r2SCAN gives orthorhombic CaAg10Al2 (space group Fmmm, No. 69) a unit cell volume of 956.3 Å³, a number of formula units Z of 4 and a volume per atom of 18.39 Å³.